Within DFT-HSE06, CaBiO3 (P2_1/c) is found to have a calculated least direct gap of 2.26 eV, a calculated band gap with spin-orbit coupling of 1.45 eV and a calculated least direct gap with spin-orbit coupling of 2.13 eV.
Na2CeAcSe4 (P2/m) was studied in DFT-HSE06, where its calculated least direct gap equals 2.97 eV.
Within DFT-HSE06, BaInAs (P3m1) is found to have a calculated least direct gap of 0.93 eV and a calculated band gap with spin-orbit coupling of 0.73 eV.
RbAmTe2 (R-3m) was studied in DFT-HSE06, where its calculated least direct gap equals 0.98 eV.
Eu2Cu(SO4)2(TeO3)2 (P-1) was studied in DFT-HSE06, where its calculated least direct gap equals 1.87 eV.
Within DFT-HSE06, Bi2BrF5 (Immm) is found to have a calculated least direct gap of 4.62 eV, a calculated band gap with spin-orbit coupling of 3.62 eV and a calculated least direct gap with spin-orbit coupling of 3.62 eV.
ScSbTe3 (Pnma) was studied in DFT-HSE06, where its calculated least direct gap equals 1.18 eV, its calculated band gap with spin-orbit coupling equals 0.95 eV and its calculated least direct gap with spin-orbit coupling equals 0.98 eV.
Within r²SCAN+rVV10, (NH4)3Ta2(NH)3Cl7 (Cmcm) is found to have a calculated least direct gap of 2.64 eV and a calculated band gap with spin-orbit coupling of 2.50 eV.
Within DFT-HSE06, Cu6PaO8Cl (Fm-3m) is found to have a calculated least direct gap of 3.31 eV and a calculated band gap with spin-orbit coupling of 3.09 eV.
Within DFT-HSE06, K3AsSe2S2 (Pnma) is found to have a calculated least direct gap of 2.74 eV, a density of 2.78 g/cm³ and an energy above competing phases of -3 meV/atom.
AgRhSe2 (P63/mmc) was studied in DFT-HSE06, where its calculated least direct gap equals 1.45 eV and its calculated band gap with spin-orbit coupling equals 0.78 eV.
Ca2MoF8 (C2/m) was studied in r²SCAN+U, where its calculated least direct gap equals 2.97 eV.
Within DFT-HSE06, CaYNiSe3 (C2/m) is found to have a calculated least direct gap of 1.42 eV.
SnIrSe (P21) was studied in DFT-HSE06, where its calculated least direct gap equals 1.31 eV and its calculated band gap with spin-orbit coupling equals 1.12 eV.
Within r²SCAN+U, Li4Co3O7 (P-1) is found to have a calculated least direct gap of 1.33 eV.
palmierite-type Ba3Nb2O8 was studied in DFT-HSE06, where its calculated least direct gap equals 6.28 eV.